crystal & space group & theory & conventional cell volume (Z = 1) [Å³] \\
\hline
AgTa2F12 & P-1, triclinic & r2SCAN+D4 & 216.4 \\